Computed values

At the MACE-MPA-0 (machine-learned potential) level, Al2In2PAs3 (space group Cmm2, #35) shows a formation energy of -0.37 eV/atom.

At the vdW-DF3-opt1 level, InAl4As4Sb (space group I-4m2) shows a formation energy of -0.36 eV/atom.